Simulation summary

r²SCAN+U+rVV10 run on RbMnPuBr6 [P-31c] finished: energy above hull = 49 meV/atom, density = 4.39 g/cm³, formation energy with spin-orbit coupling = -1.688 eV/atom